Calculated properties

HSEsol predicts that the ZrMo4(100) surface in I4/m (t_film = 3.6 Å) has a theoretical bandgap of 0.00 eV.